Ca4Ag2In [P63/mmc]
functional: DFT (r2SCAN)
formation energy: -0.32 eV per atom

Tl2HfSi3O9 [P6_3/m, hexagonal]
functional: DFT (r2SCAN)
formation energy: -2.79 eV per atom

MoPdNi2Ge2 [P4mm, tetragonal]
functional: PET-OMat-S (machine-learned potential)
formation energy: -0.22 eV per atom

Ag2Al2Se3Te [C2, monoclinic]
functional: DFT (PBEsol)
formation energy: -0.49 eV per atom

Ba2CuAl4Si3 [P-4m2, tetragonal]
functional: DFT (r2SCAN)
formation energy: -0.27 eV per atom

LaNi12B6 [Cmc2_1, orthorhombic]
functional: RPBE
formation energy: -0.39 eV per atom

LaYZn2Ga2 [P-3m1]
functional: DFT (r2SCAN)
formation energy: -0.65 eV per atom

SiH3Te [P-1, triclinic]
functional: r2SCAN+rVV10
formation energy: 0.02 eV per atom

ZnTlF6 [P-1, triclinic]
functional: r2SCAN+D3(BJ)
formation energy: -1.90 eV per atom

Fe3Ni [P6_3/mmc, hexagonal]
functional: DFT (r2SCAN)
formation energy: 0.05 eV per atom

La4Zn2O [I4/mmm, tetragonal]
functional: DFT (r2SCAN)
formation energy: -1.04 eV per atom

La2CuAl3 [Cm, monoclinic]
functional: vdW-DF3-opt2
formation energy: -0.44 eV per atom

Cs3KMg2F9 [P-3m1, trigonal]
functional: DFT (r2SCAN)
formation energy: -3.11 eV per atom

LaRu2AsP [I4mm]
functional: SevenNet-0 (machine-learned potential)
formation energy: -0.96 eV per atom

ZnV3O8 [Cm]
functional: r2SCAN+U
formation energy: -2.21 eV per atom

NbCo3Ni2 [P4/mmm, tetragonal]
functional: GAM
remark: doubtful: it includes the strain energy of another functional's geometry
formation energy: 0.15 eV per atom

MgGe5 [P-62m]
functional: hybrid DFT (HSE06)
formation energy: 0.32 eV per atom

Mg3RhPd2In3 [P-62m, hexagonal]
functional: DFT (r2SCAN)
formation energy: -0.50 eV per atom

Sc3As2Se [Immm, orthorhombic]
functional: DFT (r2SCAN)
formation energy: -1.75 eV per atom

Ta8Mn [I4/mmm, tetragonal]
functional: DFT (r2SCAN)
formation energy: 0.03 eV per atom

Sc2AlIn3Se6 [Cm, monoclinic]
functional: BEEF-vdW
formation energy: -0.99 eV per atom

In11Sn [P6/mmm, hexagonal]
functional: DFT (r2SCAN)
formation energy: 0.04 eV per atom

Zr2B [R3m, rhombohedral]
functional: DFT (r2SCAN)
formation energy: -0.48 eV per atom

Ag4Cu5Al3 [P3m1, trigonal]
functional: DFT (r2SCAN)
formation energy: -0.02 eV per atom

Pd2Cd [R-3m, rhombohedral]
functional: rev-vdW-DF2
formation energy: -0.20 eV per atom

GaAl2PSb2 [P3m1, trigonal]
functional: PET-OMAD-S (machine-learned potential)
formation energy: -0.21 eV per atom

Ca2PdRh [Fm-3m]
functional: hybrid DFT (HSE06)
formation energy: -0.56 eV per atom

MgNiF5 [P2_1/c, monoclinic]
functional: r2SCAN+U
formation energy: -2.66 eV per atom

W2ReC3 [P-6m2]
functional: DFT (r2SCAN)
formation energy: -0.07 eV per atom

Ti3RuAg4 [P4/mmm, tetragonal]
functional: MACE-MPA-0 (machine-learned potential)
formation energy: -0.11 eV per atom

Ca2N2S [C2/c, monoclinic]
functional: MS-PBEl
remark: doubtful: it includes the strain energy of another functional's geometry
formation energy: -1.03 eV per atom

ZnAl2Te4 [I-4]
functional: DFT (PBEsol)
formation energy: -0.41 eV per atom